Task: estimate the r2SCAN meta-GGA result for the Ag-In compound Ag$_{5}$In$_{2}$ in Cccm, No. 66.
Answer: mean Bader basin volume (Ag) 18.7 Å³ and mean Bader basin volume (In) 20.3 Å³

Task: estimate the r2SCAN meta-GGA result for BaPtAg in P-6m2.
Answer: mean Bader basin volume (Ba) 26.5 Å³, mean Bader basin volume (Pt) 30.8 Å³ and mean Bader basin volume (Ag) 24.6 Å³

Q: What does r2SCAN+rVV10 give for KNa2AgBr4 in Cmcm?
A: The mean Bader basin volume (K) is 21.8 Å³, the mean Bader basin volume (Na) is 9.8 Å³, the mean Bader basin volume (Ag) is 22.7 Å³ and the mean Bader basin volume (Br) is 40.9 Å³.

Task: estimate the r2SCAN meta-GGA result for strontium calcium silicide (SrCaSi) in Pnma, No. 62.
Answer: mean Bader basin volume (Sr) 22.9 Å³, mean Bader basin volume (Ca) 16.2 Å³ and mean Bader basin volume (Si) 51.7 Å³

Task: estimate the r2SCAN+U result for magnesium aluminum vanadium oxide (Mg$_{30}$AlVO$_{32}$) in P4/mmm, No. 123.
Answer: mean Bader basin volume (Mg) 4.5 Å³, mean Bader basin volume (Al) 3.3 Å³, mean Bader basin volume (V) 11.6 Å³ and mean Bader basin volume (O) 14.1 Å³

Q: What does r2SCAN+rVV10 give for potassium protactinium oxide (K$_{8}$PaO$_{6}$) in R$\bar{3}$, No. 148?
A: The mean Bader basin volume (K) is 29.4 Å³, the mean Bader basin volume (Pa) is 16.3 Å³ and the mean Bader basin volume (O) is 18.3 Å³.

Task: estimate the r2SCAN meta-GGA result for CoTi2S4 in Fd-3m.
Answer: mean Bader basin volume (Co) 12.8 Å³, mean Bader basin volume (Ti) 9.5 Å³ and mean Bader basin volume (S) 23.7 Å³

Q: What does r2SCAN meta-GGA give for the Sc-Zr-Zn compound Sc$_{2}$ZrZn in P4/mmm, No. 123?
A: The mean Bader basin volume (Sc) is 13.7 Å³, the mean Bader basin volume (Zr) is 31.6 Å³ and the mean Bader basin volume (Zn) is 25.9 Å³.

Task: estimate the r2SCAN meta-GGA result for Sc2BiS in R-3m.
Answer: mean Bader basin volume (Sc) 11.8 Å³, mean Bader basin volume (Bi) 37.1 Å³ and mean Bader basin volume (S) 27.0 Å³

Task: estimate the r2SCAN meta-GGA result for Ca8Rh2Pt in Cm.
Answer: mean Bader basin volume (Ca) 19.4 Å³, mean Bader basin volume (Rh) 57.8 Å³ and mean Bader basin volume (Pt) 52.4 Å³

Task: estimate the r2SCAN meta-GGA result for Na3InP2 in P21/c.
Answer: mean Bader basin volume (Na) 10.0 Å³, mean Bader basin volume (In) 22.3 Å³ and mean Bader basin volume (P) 39.7 Å³

Q: What does r2SCAN meta-GGA give for Mg5ZnGa in P4/mmm?
A: The mean Bader basin volume (Mg) is 12.1 Å³, the mean Bader basin volume (Zn) is 43.8 Å³ and the mean Bader basin volume (Ga) is 42.4 Å³.